## monoclinic MnHgBr6 (space group C2/m, no. 12)
rev-vdW-DF2 results
remark: doubtful: the gap is so narrow that the bands may be crossed or inverted
calculated E_gap: 0.11 eV

## monoclinic C8H18N2O4 (space group C2/m, no. 12)
HSE06+D3(BJ) results
calculated E_gap: 6.79 eV